DFT results

Crystal; Symmetry; Functional; Interband ε2 (0.5 eV); Interband ε2 (0.75 eV); Interband ε2 (1 eV); Interband ε2 (1.25 eV); Interband ε2 (1.5 eV); Interband ε2 (2 eV)
CaFeRhC2; I-4m2, #119; DFT-r2SCAN; 25; 26; 26; 20; 17; 15